{"formula": "Bi1 Ga2 Hf3 Ni4 Sb1 Zr1", "sg": "C2, no. 5", "xc": "PET-OMat-S (machine-learned potential)", "cell volume V (24 atoms) [Å³]": 440.1}
{"formula": "SrYAgTe3", "sg": "Pnma", "xc": "r²SCAN+rVV10", "cell volume [Å³]": 745.2, "number of atoms in the cell": 24, "volume per atom [Å³]": 31.05}
{"formula": "In3P2As", "sg": "Imm2", "xc": "r²SCAN+D3(BJ)-ATM", "conventional cell volume [Å³]": 316.1, "number of formula units Z": 2, "volume per atom [Å³]": 26.34}
{"formula": "MgTe", "sg": "Fm-3m", "xc": "PBE+D2", "unit cell volume (8 atoms) [Å³]": 209.6, "volume per atom [Å³]": 26.20}
{"formula": "Ca1 O4 Sr1", "sg": "I422, no. 97", "xc": "DFT-PBE", "volume of the conventional unit cell [Å³]": 155.1, "number of formula units Z": 2, "volume per atom [Å³]": 12.92}
{"formula": "Sc2 Ta1", "sg": "C2/m, no. 12", "xc": "DFT (r2SCAN)", "cell volume V [Å³]": 261.4, "number of atoms in the cell": 12}
{"formula": "MnAuGa2", "sg": "Pmma", "xc": "DFT-PBEsol", "conventional cell volume (8 atoms) [Å³]": 121.0}
{"formula": "As3 Ga7 N4", "sg": "R3m, no. 160", "xc": "DFT (LDA)", "unit cell volume (hexagonal axes) [Å³]": 654.8, "number of atoms in the cell": 42, "volume per atom [Å³]": 15.59}